Crystal  Symmetry  Case  Functional  Remark  Result
W2CrSe4Te2  P3m1, trigonal  neutral vacancy on the Se sublattice (V_Se) (site 3 of 4), vs. pure elements, 36 atoms/cell  r2SCAN+rVV10  doubtful  defect formation energy 2.66 eV
Bi6FeNb3O18  P1, triclinic  -  r2SCAN+U and HSE06  signs depend on the cell's orientation  piezoelectric stress coefficient (e31) 0.64 C/m²; piezoelectric stress coefficient (e32) 0.45 C/m²; piezoelectric stress coefficient (e33) 1.28 C/m²; piezoelectric stress coefficient (e34) -0.05 C/m²; piezoelectric stress coefficient (e35) 0.18 C/m²; piezoelectric stress coefficient (e36) -0.14 C/m²
cubic ZrO2 (111)/ZnO (0001)B junction, coincidence cell 3  -  -  r2SCAN+rVV10 with HSE06 band edges  -  valence offset (film less substrate) 0.255 eV; conduction offset (film less substrate) 2.73 eV
PbB2ZrS3O3  P1, triclinic  -  AM05  -  theoretical band gap 2.29 eV
a-S-Se-Te-Ge (23 at.% Se, 16 at.% Te and 14 at.% Ge, balance S)  -  -  r2SCAN+rVV10  a learned potential made the glass  density 3.63 g/cm³
Ba2TbRuO6  Fm-3m, cubic  -  r2SCAN  -  nearest neighbours (Ru–O) 1.96 Å; nearest neighbours (Tb–O) 2.23 Å; nearest neighbours (Ba–O) 2.96 Å
CuCdInS3  Cm, monoclinic  -  r2SCAN  without LO-TO splitting  top optical phonon 330 cm⁻¹
SrYAlTiO6  Pc, monoclinic  -  MS2  -  density 5.27 g/cm³
La2Y2Ge2O  I4/mmm, tetragonal  -  LAK  doubtful: it includes the strain energy of another functional's geometry  energy of formation -1.53 eV per atom
Bi2Ge2S5  Pnma  -  r2SCAN  -  net moment 0.00 μB per atom
La2TiRh4Sb3  P-4m2, tetragonal  -  r2SCAN  -  states at the Fermi level 0.64 per eV per atom
chalcopyrite BeSiAs2  -  -  r2SCAN+rVV10  -  shear modulus 64 GPa; Young's modulus 154 GPa